Simulation summary

Task: estimate the r²SCAN result for Ca<sub>2</sub>MgAu<sub>9</sub>Zn<sub>2</sub> (C222, orthorhombic).
Answer: principal EFG component V<sub>zz</sub> at the Ca site 0.69 ×10²¹ V/m², asymmetry parameter of the electric field gradient at Ca 0.05, size of the Ca NMR quadrupolar coupling C<sub>Q</sub> 0.676 MHz, highest-frequency Ca NQR line 0.145 MHz and principal EFG component V<sub>zz</sub> at the Mg site 0.51 ×10²¹ V/m²

Task: estimate the r²SCAN result for Ta<sub>7</sub>Ru<sub>6</sub>B<sub>8</sub> (P6/m, hexagonal).
Answer: principal EFG component V<sub>zz</sub> at the Ru site 8.05 ×10²¹ V/m², asymmetry parameter of the electric field gradient at Ru 0.92, size of the Ru NMR quadrupolar coupling C<sub>Q</sub> 89.5 MHz and highest-frequency Ru NQR line 24.0 MHz

Q: What does r²SCAN give for Hf<sub>2</sub>VPt<sub>9</sub> (P4/mmm, tetragonal)?
A: The principal EFG component V<sub>zz</sub> at the V site is 0.79 ×10²¹ V/m², the asymmetry parameter of the electric field gradient at V is 0.00, the size of the V NMR quadrupolar coupling C<sub>Q</sub> is 0.995 MHz and the highest-frequency V NQR line is 0.213 MHz.

Q: What does r²SCAN+U give for CaCr<sub>2</sub>O(PO<sub>4</sub>)<sub>2</sub> (Pnma, orthorhombic)?
A: The principal EFG component V<sub>zz</sub> at the Ca site is 1.42 ×10²¹ V/m², the asymmetry parameter of the electric field gradient at Ca is 0.17, the size of the Ca NMR quadrupolar coupling C<sub>Q</sub> is 1.40 MHz and the highest-frequency Ca NQR line is 0.299 MHz.

Q: What does r²SCAN give for HfTi2MnCo8 (R3m)?
A: The principal EFG component V<sub>zz</sub> at the Hf site is 0.18 ×10²¹ V/m², the asymmetry parameter of the electric field gradient at Hf is 0.00, the size of the Hf NMR quadrupolar coupling C<sub>Q</sub> is 14.4 MHz, the highest-frequency Hf NQR line is 3.09 MHz, the principal EFG component V<sub>zz</sub> at the Mn site is 0.37 ×10²¹ V/m² and the asymmetry parameter of the electric field gradient at Mn is 0.00.

Task: estimate the r²SCAN result for MgHf3Ir4 (R-3m).
Answer: principal EFG component V<sub>zz</sub> at the Mg site 0.22 ×10²¹ V/m², asymmetry parameter of the electric field gradient at Mg 0.00, size of the Mg NMR quadrupolar coupling C<sub>Q</sub> 1.05 MHz and highest-frequency Mg NQR line 0.316 MHz

Q: What does r²SCAN+rVV10 give for BaTeS<sub>2</sub> (Imm2, orthorhombic)?
A: The principal EFG component V<sub>zz</sub> at the Ba site is 10.9 ×10²¹ V/m², the asymmetry parameter of the electric field gradient at Ba is 0.49, the size of the Ba NMR quadrupolar coupling C<sub>Q</sub> is 62.4 MHz, the highest-frequency Ba NQR line is 32.4 MHz, the principal EFG component V<sub>zz</sub> at the Te site is -91.3 ×10²¹ V/m² and the asymmetry parameter of the electric field gradient at Te is 0.39.

Q: What does r²SCAN+rVV10 give for K4CuAgAs2 (C2/m)?
A: The principal EFG component V<sub>zz</sub> at the K site is -1.19 ×10²¹ V/m², the asymmetry parameter of the electric field gradient at K is 0.39, the size of the K NMR quadrupolar coupling C<sub>Q</sub> is 1.73 MHz, the highest-frequency K NQR line is 0.889 MHz, the principal EFG component V<sub>zz</sub> at the Cu site is -8.44 ×10²¹ V/m² and the asymmetry parameter of the electric field gradient at Cu is 0.08.

Task: estimate the r²SCAN+rVV10 result for MoBi2S (C2/m).
Answer: principal EFG component V<sub>zz</sub> at the Mo site -3.97 ×10²¹ V/m², asymmetry parameter of the electric field gradient at Mo 0.48, size of the Mo NMR quadrupolar coupling C<sub>Q</sub> 2.11 MHz, highest-frequency Mo NQR line 0.608 MHz, principal EFG component V<sub>zz</sub> at the S site -3.36 ×10²¹ V/m² and asymmetry parameter of the electric field gradient at S 0.04

Q: What does r²SCAN+rVV10 give for C<sub>2</sub>H<sub>6</sub>K<sub>3</sub>O<sub>8</sub>P (P-1, triclinic)?
A: The principal EFG component V<sub>zz</sub> at the P site is 5.89 ×10²¹ V/m² and the asymmetry parameter of the electric field gradient at P is 0.14.

Task: estimate the r²SCAN result for Sc<sub>3</sub>Cu<sub>2</sub>Ga<sub>4</sub> (C2/m, monoclinic).
Answer: principal EFG component V<sub>zz</sub> at the Cu site 5.12 ×10²¹ V/m², asymmetry parameter of the electric field gradient at Cu 0.16, size of the Cu NMR quadrupolar coupling C<sub>Q</sub> 27.2 MHz and highest-frequency Cu NQR line 13.7 MHz

Q: What does r²SCAN give for Zr<sub>3</sub>Fe<sub>2</sub>In<sub>3</sub> (P-62m, hexagonal)?
A: The principal EFG component V<sub>zz</sub> at the Zr site is 6.98 ×10²¹ V/m², the asymmetry parameter of the electric field gradient at Zr is 0.11, the size of the Zr NMR quadrupolar coupling C<sub>Q</sub> is 29.7 MHz, the highest-frequency Zr NQR line is 8.90 MHz, the principal EFG component V<sub>zz</sub> at the Fe site is -3.39 ×10²¹ V/m² and the asymmetry parameter of the electric field gradient at Fe is 0.00.